Simulation summary

Crystal; Symmetry; System; Method; Remark; ΔE vs. the FM-initialized calculation [meV per Co atom]
WCo2; Fd-3m; spins alternating (001) planes; TM; doubtful: it includes the strain energy of another functional's geometry; 0.97